First-principles data

Q: What does r2SCAN with HSE06 band edges give for F-site S (SF) in Cs₂F₆Hf (P3̄m1) (at the defect's most favorable μ limit) (remark: further charges may be stable)?
A: The formation energy E_f of the defect with charge +3 for a Fermi level at the top of the valence band is -6.93 eV, the formation energy E_f of the defect with charge +2 for a Fermi level at the top of the valence band is -4.11 eV, the formation energy E_f of the defect with charge +1 for a Fermi level at the top of the valence band is -1.78 eV, the formation energy E_f of the defect with charge 0 for a Fermi level at the top of the valence band is 1.96 eV and the formation energy E_f of the defect with charge -1 for a Fermi level at the top of the valence band is 7.29 eV.

Task: estimate the PBEsol result for FeIrNiV (Pmmm) (biaxially strained by +1% in the (001) plane) (remark: doubtful).
Answer: cell volume per atom 12.1 Å^3/atom

Task: estimate the r2SCAN result for B₆Mg₂Mo (P6/mmm).
Answer: logarithmic volume derivative of the magnetic moment 3.79 and hydrostatic bulk modulus 195 GPa

Q: What does r2SCAN give for NiRuTa (Cm)?
A: The compression modulus is 257 GPa.

Q: What does r2SCAN give for BaIn₂Pd₃ (P6/mmm)?
A: The plasma energy ħω_p is 4.60 eV, the rms band velocity at the Fermi level is 8.87 ×10⁵ m/s, the product of resistivity and mean free path is 22.4 ×10⁻¹⁶ Ω m², the lowest Drude plasma frequency is 2.42 eV, the maximum plasma energy ħω_p is 7.19 eV and the resistivity–mean free path product along the best axis is 9.92 ×10⁻¹⁶ Ω m².

Q: What does Boltzmann transport at a constant relaxation time (r2SCAN's bands fitted to HSE06's, with spin-orbit coupling) give for CaPb₄Se₅ (I4/m) (temperature: 600, bands: hse06, doping: 19)?
A: The n-type Seebeck coefficient S (10¹⁹ cm⁻³, 600 K, CRTA) is -333 μV K⁻¹, the conductivity mass of electrons (n = 10¹⁹ cm⁻³, T = 600 K) is 0.24 m_0, the Nv*K* for 10¹⁹ electrons/cm³ at T = 600 K is 4.7, the maximum n-type power factor at 600 K (τ = 10 fs) is 25.4 μW/(cm K²), the n-type PF_max (best axis, 600 K, τ = 10 fs) is 40.2 μW/(cm K²) and the n-type power factor anisotropy at 600 K (best-axis peak over worst-axis value at the same doping) is 2.2.

Task: estimate the r2SCAN+SOC result for AgPbTb (P6₃mc) (remark: The undoped crystal's own electrons and holes change the coefficient by 10 μV/K or more up to 10²⁰ per cm³ at 300 K, up to 10²⁰ at 600 K and up to 10²¹ at 900 K, and the second set's often at heavier doping and lower temperature too. Those values, of which some even have their sign reversed, hang on the overlap, and on giving electrons and holes the same relaxation time. r2SCAN can close a real gap. In the DFT code and without spin-orbit coupling, HSE06 gives these bands no gap).
Answer: a-axis Seebeck coefficient αa (undoped, T = 300 K) -14 μV K⁻¹, a-axis Seebeck coefficient αa (undoped, T = 600 K) -25 μV K⁻¹, a-axis Seebeck coefficient αa (undoped, T = 900 K) -30 μV K⁻¹, undoped c-axis Seebeck coefficient at room temperature -26 μV K⁻¹, undoped c-axis Seebeck coefficient at 600 K -43 μV K⁻¹ and undoped c-axis Seebeck coefficient at 900 K -48 μV K⁻¹

Q: What does PBEsol give for Ba₂Na₂O₂S₄U (P1̄) (biaxially strained by +1.5% in the (001) plane)?
A: The total energy per atom referenced to zero strain is 2.150 meV atom⁻¹ and the average in-plane stress (tensile positive) is 0.980 GPa.

Task: estimate the r2SCAN result for AsSe₃Y₄ (Cmmm).
Answer: arsenic electric field gradient (Vzz) -0.74 ×10²¹ V/m², EFG asymmetry parameter η at the As site 0.58, As NQCC (absolute value) 5.59 MHz and highest ν_NQR(As) 2.95 MHz

Q: What does r2SCAN give for CuLi₂Mg₂ (R3̄m)?
A: The elastic shear modulus is 23 GPa and the modulus of elasticity in tension is 58 GPa.

Task: estimate the r2SCAN result for CoMoPt₂ (C2/m) (remark: the magnetic order is undecided).
Answer: magnetization M 0.51 μB per atom

Q: What does r2SCAN give for AlFeS₇Tb₃ (P6₃)?
A: The spacing between the uppermost valence band and the next one of like spin is 0.80 eV.

Q: What does r2SCAN give for Ga 2p in GaNb₅Sb₂ (I4/mcm) (reference: gallium, in space group 64)?
A: The XPS binding energy referenced to EF is 1115.92 eV, the XPS binding energy shift is -0.48 eV, the initial-state CLS is -0.47 eV and the screening contribution to ΔEB is -0.01 eV.

Task: estimate the r2SCAN result for GaHf₂Zn (Amm2).
Answer: Ga NQCC (absolute value) 26.2 MHz and highest ν_NQR(Ga) 13.1 MHz

Task: estimate the r2SCAN with HSE06 band edges result for Zn-site Cu (CuZn) in 15R-SZn (Wyckoff site 3a, x = 0, y = 0, z = 0) (remark: further charges may be stable).
Answer: (−/0) thermodynamic transition level above the valence band edge 1.20 eV and (−/0) thermodynamic transition level below the conduction band edge 2.22 eV
Experiment gives SZn (phase not stated) a defect level above the valence band of 1250 meV (for Cu, acceptor). Experiment gives SZn (zinc blende, F-43m) a defect level above the valence band of 1.2 eV (for Cu, acceptor).

Task: estimate the HSE06 result for IrO₆SbZn (P4₂nm).
Answer: calculated minimum direct energy gap 1.85 eV

Task: estimate the r2SCAN result for CrIr₂Rh₅ (I4/mmm).
Answer: L* 90, redness (a*) -1, CIE b* 3 and C* value in CIELAB color space 3

Task: estimate the r2SCAN result for RbNbB2O6 (Pmn21).
Answer: longitudinal e_max 0.29 C/m², maximum longitudinal piezoelectric coefficient d33* 2.0 pC/N, maximum shear piezoelectric charge constant 5.0 pC/N, absolute value of the hydrostatic piezoelectric modulus dh 3.2 pC/N, maximum longitudinal g coefficient 20.3 mV m/N and max. thickness-mode k² 0.7 %

Task: estimate the r2SCAN+rVV10 result for BaBi₃In (Pmn2₁).
Answer: L* 76, redness (a*) 2, CIE b* -1 and C* value in CIELAB color space 2

Task: estimate the LDA (VWN) result for S₂Se₂SnW (P3̄m1).
Answer: DOS within ~0.2 eV of EF 0.276 states/eV per atom

Task: estimate the r2SCAN result for Co3ZnAl4 (P4/mmm).
Answer: cell volume per atom 12.2 Å^3/atom

Q: What does r2SCAN+SOC give for conduction electrons in AgSe₂Y (P2₁2₁2₁)?
A: The max. power factor/τ (T = 300 K) is 10 ×10¹⁰ W/(m K² s), the max. power factor/τ (T = 600 K) is 24 ×10¹⁰ W/(m K² s) and the max. power factor/τ (T = 900 K) is 41 ×10¹⁰ W/(m K² s).

Task: estimate the HSE06 result for MnO₁₁P₄ (P1̄).
Answer: calculated minimum direct energy gap 5.25 eV

Q: What does HSE06 give for BeZn6Te7 (R3)?
A: The cell volume per atom is 27.9 Å^3/atom.

Task: estimate the r2SCAN shifted to the HSE06 gap result for CaF₈In₂ (C2/m).
Answer: static refractive index n(0) 1.46, electronic contribution to the dielectric constant 2.14, refractive index at 589 nm 1.47, long-wavelength birefringence 0.026, 589 nm birefringence 0.027 and Abbe number Vd 81

Task: estimate the r2SCAN+U result for La2FeGaO6 (P21/c) (remark: without LO-TO splitting).
Answer: top zone-centre optical mode 689 cm⁻¹

Task: estimate the r2SCAN result for Rh on ZnSe(001).
Answer: interfacial energy γ 1.32 J/m^2

Q: What does HSE06 give for P on Si's site next to interstitial C in 4H-SiC (P63mc)?
A: The (2+/3+) thermodynamic transition level above the valence band edge is 0.20 eV, the (2+/3+) thermodynamic transition level below the conduction band edge is 2.94 eV, the (+/2+) thermodynamic transition level above the valence band edge is 0.74 eV, the (+/2+) thermodynamic transition level below the conduction band edge is 2.40 eV, the (0/+) thermodynamic transition level above the valence band edge is 1.57 eV and the (0/+) thermodynamic transition level below the conduction band edge is 1.57 eV.

Q: What does r2SCAN give for Mo₈W₃ (C2/m)?
A: The C46 is -0.2 GPa.

Q: What does r2SCAN+U give for perovskite HoMnO₃?
A: The electron DOS effective mass is 2.0 m_0, the conduction-band effective DOS at room temperature is 7.2e+19 per cm³, the spacing of the two lowest conduction bands in the spin channel of the CBM is 0.38 eV, the energy separation to the opposite-spin conduction band minimum is 1.90 eV, the hole mass is 2.6 m_0 and the density of states effective mass of holes is 2.7 m_0.

Task: estimate the r2SCAN+rVV10 result for HgI₃ (C2).
Answer: elastic shear modulus 5.4 GPa, modulus of elasticity in tension 14.0 GPa, Poisson's ratio (μ) 0.29, calculated density 5.97 g/cc, hydrostatic bulk modulus 10.4 GPa and universal anisotropy index A^U 3.3

Task: estimate the HSE06+SOC result for electrons in LaF3 (Pmmn).
Answer: thermoelectric power at 600 K and a carrier density of 1e+18 cm⁻³ -716 μV K⁻¹, thermoelectric power at 600 K and a carrier density of 1e+19 cm⁻³ -518 μV K⁻¹, thermoelectric power at 600 K and a carrier density of 1e+20 cm⁻³ -323 μV K⁻¹ and thermoelectric power at 600 K and a carrier density of 1e+21 cm⁻³ -156 μV K⁻¹